1. Eu2ScNbO7 (Imma): r2SCAN meta-GGA volume of the conventional unit cell (44 atoms) 571.1 Å³
2. ThCr2Si2-type SrCo₂P₂: r2SCAN meta-GGA volume of the conventional unit cell 164.7 Å³, number of formula units Z 2
3. SrCaSn2O6 (P4/mmm): SevenNet-0 (machine-learned potential) volume of the conventional unit cell 136.7 Å³, number of formula units Z 1, volume per atom 13.67 Å³
4. PaSn (Immm): r²SCAN+rVV10 volume of the conventional unit cell 120.8 Å³, number of formula units Z 2
5. NiTc2O6 (P42/mnm): r²SCAN+U volume of the conventional unit cell (18 atoms) 189.7 Å³, volume per atom 10.54 Å³
6. Li2TaVSe6 (R3): PET-OMAD-S (machine-learned potential) volume of the conventional unit cell (hexagonal axes) 609.3 Å³, number of formula units Z 3
7. Ta₃NbW₄ (I4mm): PET-OMat-S (machine-learned potential) volume of the conventional unit cell 273.9 Å³, number of formula units Z 2
8. TaIrCuAl (F4̄3m): PET-OMAD-S (machine-learned potential) volume of the conventional unit cell 231.4 Å³, number of formula units Z 4
9. InGaS₃ (R3̄): DFT (PBE) volume of the conventional unit cell (hexagonal axes, 30 atoms) 623.0 Å³, volume per atom 20.77 Å³
10. Zr5GaBi (Pnma): r2SCAN meta-GGA volume of the conventional unit cell 634.2 Å³, number of atoms in the cell 28
11. Y₂ScGaN₄ (Pmmm): DFT (PBEsol) volume of the conventional unit cell (8 atoms) 100.8 Å³
12. ZnMn₃S₄ (Pmn2₁): r2SCAN meta-GGA volume of the conventional unit cell (16 atoms) 336.2 Å³
13. Rh₃SbTe₅ (P6₃/mmc): r²SCAN+rVV10 volume of the conventional unit cell (18 atoms) 482.8 Å³
14. MgZnO₂ (R3m): LAK volume of the conventional unit cell (hexagonal axes) 144.9 Å³, number of formula units Z 3
15. Sr2OSe (Cmcm): r2SCAN meta-GGA volume of the conventional unit cell 409.0 Å³, number of formula units Z 4, volume per atom 25.56 Å³
16. Be3N2 (P63/mmc): HSE06 hybrid DFT volume of the conventional unit cell 67.19 Å³, number of atoms in the cell 10
17. Hf₆Sn₂C (Fm3̄m): DFT (PBEsol) volume of the conventional unit cell (Z = 4) 691.6 Å³
18. SnSiO₄ (F4̄3m): DFT (PBE) volume of the conventional unit cell (24 atoms) 549.0 Å³, volume per atom 22.87 Å³
19. Ga₂PSb (R3m): DFT (PBE) volume of the conventional unit cell (hexagonal axes) 303.5 Å³, number of formula units Z 3, volume per atom 25.30 Å³
20. Ge₃Si₁₃ (R3m): r2SCAN meta-GGA volume of the conventional unit cell (hexagonal axes, 48 atoms) 986.1 Å³
21. calcium nitride (Ca₃N₂) (R3̄c): MS1 volume of the conventional unit cell (hexagonal axes, 30 atoms) 559.6 Å³
22. Na₂AgCl₃ (Immm): r2SCAN meta-GGA volume of the conventional unit cell 261.3 Å³, number of atoms in the cell 12
23. Ca₃Ir₂B (C2/c): DFT (PBEsol) volume of the conventional unit cell (24 atoms) 513.4 Å³, volume per atom 21.39 Å³
24. Co₃Al (Pmmn): EAM (force field) volume of the conventional unit cell 98.03 Å³, number of formula units Z 2
25. Ti₂NbAl₃ (Cmmm): optB86b-vdW volume of the conventional unit cell (Z = 2) 194.1 Å³, volume per atom 16.17 Å³
26. Hf₂ZrRu₃Fe₃Si₃ (Imm2): TM volume of the conventional unit cell 326.4 Å³, number of atoms in the cell 24, volume per atom 13.60 Å³
27. MgAg₂In (Fm3̄m): r²SCAN+SOC volume of the conventional unit cell 299.1 Å³, number of formula units Z 4
28. CsKAg₄Cl₄IBr (Pm): DFT (PBEsol) volume of the conventional unit cell (12 atoms) 362.5 Å³, volume per atom 30.21 Å³
29. SnSiC₂ (P4̄m2): DFT (PBE) volume of the conventional unit cell 52.70 Å³, number of atoms in the cell 4, volume per atom 13.18 Å³
30. Sr₄Nb₃O₁₀ (I4/mmm): r2SCAN meta-GGA volume of the conventional unit cell 467.5 Å³, number of formula units Z 2
31. Ti₃W (Amm2): r2SCAN meta-GGA volume of the conventional unit cell 133.1 Å³, number of atoms in the cell 8
32. Pd₁₅P₂ (R3̄): r2SCAN meta-GGA volume of the conventional unit cell (hexagonal axes) 762.4 Å³, number of atoms in the cell 51, volume per atom 14.95 Å³